Calculated properties

monoclinic Mg₆(NO₃)(OH)₇F₄ in P2₁
functional: the Bethe-Salpeter equation (on r²SCAN's bands)
E_b^BSE (lowest singlet exciton): 3.976 eV
energy difference ΔE between the first non-dark singlet state and the lowest singlet state: 3342 meV
exciton singlet–triplet splitting: 505.3 meV

tetragonal BaO₂ in I4/mmm
functional: the Bethe-Salpeter equation (on r²SCAN's bands)
E_b^BSE (lowest singlet exciton): 0.628 eV
exciton singlet–triplet splitting: 984.4 meV
first bright exciton's oscillator strength in its most strongly absorbed polarisation: 0.4 per nm³
total oscillator strength of the lowest bright exciton: 0.25 per nm³
energy difference ΔE between the first non-dark singlet state and the lowest singlet state: 45 meV
energy difference ΔE between the lowest bright exciton and the lowest singlet state: 45 meV

monoclinic NdO(OH) in P2₁
functional: the Bethe-Salpeter equation (on r²SCAN's bands)
E_b^BSE (lowest singlet exciton): 0.444 eV
energy difference ΔE between the first non-dark singlet state and the lowest singlet state: 0.000 meV

cotunnite (PbCl₂) in Pnma, gap: G0W0
functional: the Bethe-Salpeter equation (on r²SCAN's bands)
E_b^BSE (lowest singlet exciton): 0.438 eV
energy offset ΔE of the lowest optically bright exciton from the lowest singlet state: 0.000 meV
energy difference ΔE between the first non-dark singlet state and the lowest singlet state: 0.000 meV
total oscillator strength of the lowest bright exciton: 0.30 per nm³
first bright exciton's oscillator strength in its most strongly absorbed polarisation: 0.9 per nm³
exciton singlet–triplet splitting: 332.4 meV